Simulation summary

| formula | symmetry | case | theory | net moment [μB per atom] | observed |
|---|---|---|---|---|---|
| La9Ni5O19 | Fmm2, no. 42 | - | r2SCAN+U | 0.00 | - |
| iron monoboride | Pnma, no. 62 | parallel (FM) spin order | LDA | 0.52 | FeB (FeB type, Pnma): saturation moment per atom = 0.56 μB (bulk magnetic measurements) |